We ran hybrid DFT (HSE06) on monoclinic Al2Si2S5O in Cm and found that its unit-cell volume (Z = 2) is 350.0 Å³.

We ran PBE+D3(BJ) on trigonal TiHfS2Se2 in P3m1 and found that its unit-cell volume is 127.1 Å³ and its number of atoms in the cell is 6.

When tetragonal Rb4SnPb3Br12 (rubidium tin lead bromide) in I4/m is calculated with MACE-MPA-0+D3(BJ) (machine-learned potential), the unit-cell volume (Z = 2) is 1537 Å³.

We ran r2SCAN+rVV10 on KMgSb in P4/nmm and found that its unit-cell volume is 188.2 Å³ and its number of atoms in the cell is 6.